{"formula": "tetragonal Cd2MgTe3", "sg": "I-4m2", "xc": "PET-OMAD-S (machine-learned potential)", "lowest zone-center optical phonon frequency (negative if imaginary) [1/cm]": 33.61, "mean linear thermal expansivity at 300 K [ppm/°C]": 6.442, "Grüneisen parameter at 300 K": 0.628, "heat capacity at constant pressure (300 K) [J/(mol K)]": 144.96, "entropy at 298.15 K [J/(mol K)]": 269.82}